Simulation summary

* tetragonal CrZrTaO₆ (space group No. 102), at 300 K: r²SCAN+U frequency below which heat is carried (50%) 76 cm-1, frequency below which heat is carried (90%) 203 cm-1
* ZnTa2N4 (space group Fd-3m), (111) surface, ending in half a plane of Ta over Zn: r²SCAN surface energy 1.7 J/m²
* BaIrSnGe2 (space group I4mm): r²SCAN width of hyperbolic range 0.00 eV, mean interband ε2 from 800 to 2500 nm 41
* AgAlSeS (space group I212121), (011) surface, ending in S over Al and, on the other side, ending in Ag over Se: r²SCAN mean surface energy 0.44 J/m², mean tensile surface stress averaged over directions 0.0 N/m